crystal	symmetry	functional	energy above hull [meV/atom]	cohesive energy [eV/atom]	states at Fermi level [per eV per atom]	unenhanced Sommerfeld coefficient [mJ/(mol K²)]	density [g/cm³]	formation energy with spin-orbit coupling [eV/atom]
MoTaSb	P4/nmm, No. 129	r2SCAN+rVV10	106	5.80	0.56	3.96	11.17	-0.090